DFT results

Compound	Space group	Functional	Electron effective mass [m_e]
MoSe6W2	P-62m	r2SCAN+D4	0.74